crystal	space group	case	functional	remark	result	experiment
orthorhombic La5Sb4Br	Immm, #71	(001) surface plane	r2SCAN+rVV10	-	work function 1.9 eV	-
Rh3Bi2Se2	C2/m	-	r2SCAN meta-GGA	-	shear modulus 26.4 GPa; Young's modulus 68.2 GPa; Poisson ratio 0.29; density 9.89 g/cm³; hydrostatic bulk modulus 47.1 GPa; universal anisotropy index 1.0	-
Hf3Ir2PdAl3	P-62m	-	r2SCAN meta-GGA	-	volume 17 Å³ per atom	-
SiSeS	Cmmm	at 300 K	r2SCAN+rVV10	-	cubic forces at classical thermal displacements percent of harmonic 16; four phonon percent of heat carrying phonons scattering 21; tunnelling percent of conductivity 1	-
triclinic C13H8BrNO3S	P-1, #2	-	r2SCAN+rVV10	-	nearest neighbours (C–H) 1.08 Å; nearest neighbours (O–N) 1.23 Å; nearest neighbours (C–O) 1.24 Å; nearest neighbours (C–C) 1.35 Å; nearest neighbours (C–S) 1.70 Å; nearest neighbours (C–Br) 1.88 Å	-
triclinic HgSc(CO3)2	P-1, #2	-	r2SCAN meta-GGA	-	electrons per atom (filled shells, Hg 5d) 9.9; band centre from the valence band top (filled shells, Hg 5d) -5.02 eV; electrons per atom (filled shells, Sc 3d) 1.2; band centre from the valence band top (filled shells, Sc 3d) -4.27 eV; electrons per atom (filled shells, C 2p) 1.4; band centre from the valence band top (filled shells, C 2p) -6.44 eV	-
Nb2O2(Se2O5)(SeO3)2	Pc	O vacancy, site 2a at 0.59 0.1 0.33	DD-RSH-CAM	further charges may be stable	transition level above valence band (+2/0) 2.75 eV; transition level below conduction band (+2/0) 2.14 eV	-
L12 Ni3Fe	Pm-3m	+2.4% biaxial strain in the (001) plane	HSE12s	-	magnetic moment 1.5 μB per atom	unstrained Fe0.25Ni0.75 (Pm-3m): saturation moment per atom = 1.22 μB (single crystal, 300 K, atomically ordered, volume magnetization)
chalcopyrite copper aluminium disulphide	-	Pt(Al), 1 in 8	MACE-MPA-0 (machine-learned potential)	-	substitution energy 3.0 eV	-
orthorhombic Ba12MgAu5	Immm, #71	-	r2SCAN meta-GGA	-	magnetisation 0.016 T; spin polarisation at Fermi level 1 %	-
Sn2GeO6	P42/mnm	-	G0W0@r2SCAN	-	theoretical excess of the least direct gap over the band gap by G0W0, before the exciton 0.00 eV	-
cubic Co2MnGe	Fm-3m, #225	neutral V(Co), Co-rich	r2SCAN meta-GGA	-	formation energy 1.2 eV	-
monoclinic BaV(PO4)2	C2/m, #12	at 300 K	r2SCAN+U	-	median speed (heat carriers along the worst direction) 2.0 km/s; median lifetime (heat carriers along the worst direction) 4.8 ps	-
trigonal MgCd2Zn3S6	P3m1, #156	-	HSE06 hybrid DFT	-	electron effective mass 0.20 electron masses	-
Li2CaZrCl8	P-1	-	r2SCAN+rVV10	-	electron effective mass 2.90 electron masses	-
trigonal Pt3Ag2Cu	P-3m1, #164	+2% uniaxial strain along [11-20]	PET-MAD-S 1.6 (machine-learned potential)	-	volume 15 Å³ per atom	-